A neutral Mg vacancy in MgLaPd2Zn in I-4m2 (25-atom cell, from the pure elements) was studied in MACE-MPA-0 (machine-learned potential), where its defect formation enthalpy ΔH_f equals 1.41 eV.
Within r2SCAN+rVV10, TiTaTe4 in P2/m is found to have a layer exfoliation energy of 21.2 meV/Å^2, an exfoliation energy E_exf of 85 meV/atom, an exfoliation energy from a more stable stacking of 23.0 meV/Å^2, a monolayer density of states at the Fermi level of 0.51 per eV per atom and a work function of the layer of 4.64 eV.
ordered Sc0.5Al0.5N in Pmc2_1 (for T = 600 K) was studied in r2SCAN meta-GGA, where its median mean free path (MFP) of heat-conducting phonons equals 30 nm, its κ-weighted median phonon speed equals 4.8 km s⁻¹ and its median τ_ph (heat carriers) equals 6.0 ps.
ordered LiGe0.5Si0.5S2 in Pmn2_1 was studied in r2SCAN meta-GGA, where its size of the Ge NMR quadrupolar coupling C_Q equals 44.6 MHz, its highest NQR transition frequency for Ge equals 7.18 MHz, its V_zz(Si) equals 1.68 ×10²¹ V/m² and its asymmetry parameter of the electric field gradient at Si equals 0.67.